Simulation summary

## AgIn<sub>3</sub>Se<sub>5</sub> (P1)
r2SCAN+rVV10 results
m<sub>h</sub>* (19° from b*): 0.36 m₀
effective hole mass along a direction 9° from the a axis: 0.85 m₀
hole effective mass at 17° from the normal to the ab plane: 3.1 m₀

## Ni<sub>3</sub>Cu–a-ZrO<sub>2</sub> interface
r2SCAN results
remark: a learned potential made the glass; this method failed a lab check: effective work function on HfO₂
effective work function (EWF): 4.291 eV

## Ba<sub>3</sub>Sr<sub>3</sub>As<sub>4</sub>P<sub>2</sub> (P-62m)
HSE06 results
calculated energy band gap: 0.71 eV

## MgO<sub>2</sub> (magnesium peroxide) (Pa-3)
HISS results
cell volume per atom: 9.3 Å^3/atom